Computed values

Pb2Bi2S5, sheet, two layers, parallel, S over a deeper S | rev-vdW-DF2 | adhesion energy between the two layers 0.286 J/m2
CaMgSbI, sheet, 2L, parallel, top-layer I over bottom-layer Ca | PET-OMat-S+D3(BJ) (machine-learned potential) | adhesion energy between the two layers 0.203 J/m2